[DFT (r2SCAN)] intermetallic MgHfBi₂ [P-3m1, no. 164]: cell volume (Z = 1) = 108.8 Å³, volume per atom = 27.21 Å³
[PET-MAD-S 1.6 (machine-learned potential)] TiPdSi₂ (titanium palladium silicide) [P2₁/m, no. 11]: cell volume (Z = 2) = 119.4 Å³